{"formula": "Sr2Ag2BiSb", "sg": "P-6m2", "case": "121Sb Mössbauer spectrum", "xc": "r2SCAN+rVV10", "Sb Mössbauer isomer shift with respect to InSb [mm/s]": 1.58, "nuclear quadrupole coupling constant of antimony [mm/s]": 6.47, "electric field gradient (EFG) Vzz at antimony nuclei [×10²¹ V/m²]": -14.8, "ηQ(Sb)": 0.00}
{"formula": "VSbO2", "sg": "C2/m", "case": "121Sb Mössbauer spectrum", "xc": "r²SCAN", "Sb Mössbauer isomer shift with respect to InSb [mm/s]": -5.30, "nuclear quadrupole coupling constant of antimony [mm/s]": -16.38, "electric field gradient (EFG) Vzz at antimony nuclei [×10²¹ V/m²]": 37.4, "ηQ(Sb)": 0.01}
{"formula": "Ti5Sb3N", "sg": "P6_3/mcm", "case": "121Sb Mössbauer spectrum", "xc": "r²SCAN", "Sb Mössbauer isomer shift with respect to InSb [mm/s]": 1.73, "nuclear quadrupole coupling constant of antimony [mm/s]": 7.97, "electric field gradient (EFG) Vzz at antimony nuclei [×10²¹ V/m²]": -18.2, "ηQ(Sb)": 0.86}
{"formula": "IrSbS4", "sg": "C2/m", "case": "121Sb Mössbauer spectrum", "xc": "r2SCAN+rVV10", "Sb Mössbauer isomer shift with respect to InSb [mm/s]": 0.08, "nuclear quadrupole coupling constant of antimony [mm/s]": 4.80, "electric field gradient (EFG) Vzz at antimony nuclei [×10²¹ V/m²]": -10.9, "ηQ(Sb)": 0.54}
{"formula": "cubic sodium selenoantimonate", "case": "121Sb Mössbauer spectrum", "xc": "r2SCAN+rVV10", "Sb Mössbauer isomer shift with respect to InSb [mm/s]": 1.49, "nuclear quadrupole coupling constant of antimony [mm/s]": 0.00}
{"formula": "SbH3SO4F6", "sg": "P-1", "case": "121Sb Mössbauer spectrum", "xc": "r2SCAN+rVV10", "Sb Mössbauer isomer shift with respect to InSb [mm/s]": 10.05, "nuclear quadrupole coupling constant of antimony [mm/s]": -0.58, "electric field gradient (EFG) Vzz at antimony nuclei [×10²¹ V/m²]": 1.33, "ηQ(Sb)": 0.86}